Calculated properties

Calculations on orthorhombic lead selenide (PbSe) in Cmcm with r2SCAN+rVV10 yield a unit-cell volume (8 atoms) of 227.4 Å³. With r2SCAN, we obtain for monoclinic Cl1 H4 I1 O2 V1 in Cm (remark: not the ground state) a conventional cell volume (18 atoms) of 274.8 Å³ and a volume per atom of 15.27 Å³.